Formula; Space group; Theory; Reflectivity at 450 nm [%]; Reflectivity at 550 nm [%]; Reflectivity at 633 nm [%]; Reflectivity at 650 nm [%]
NbVMoFe; F-43m, no. 216; r2SCAN meta-GGA; 58; 58; 60; 61